La2Mg17Ru4 intermetallic [I-42m], ruthenium-99 Mössbauer spectra by r2SCAN → isomer shift against Ru metal (Ru) -0.38 mm/s, quadrupole coupling (Ru) 1.01 mm/s, field gradient Vzz (Ru) 13.0 ×10²¹ V/m², field gradient's asymmetry (Ru) 0.04